DFT results

Crystal  Symmetry  Functional  Result
sternbergite (AgFe2S3)  Cmce  r²SCAN  critical temperature for antiferromagnetic order 872 K; magnetic transition temperature from mean-field theory (MFT) 1570 K; Weiss temperature -1030 K; magnon bandwidth W 244 meV; maximum magnon propagation speed 71 km/s; spin-wave velocity along the slowest direction 25 km/s
MgFeRhO4  P4122  r2SCAN+U  critical temperature for antiferromagnetic order 50 K; magnetic transition temperature from mean-field theory (MFT) 71 K; Weiss temperature -71 K; magnon bandwidth W 9.7 meV; maximum magnon propagation speed 2.7 km/s